Calculated properties

DFT-r2SCAN predicts that Cr3NiB2 (Fmm2, orthorhombic) has a shortest B–B bond length of 2.11 Å, a nearest-neighbour bond length d(Ni–B) of 2.17 Å and a nearest-neighbour bond length d(Cr–B) of 2.18 Å.
DFT-r2SCAN predicts that Ba4ZrN4 (P-1, triclinic) has a ρ of 5.69 g/cm3, a signed distance to the hull of all other phases (positive above) of 20 meV per atom and a crystal binding energy relative to isolated atoms of 4.68 eV per atom.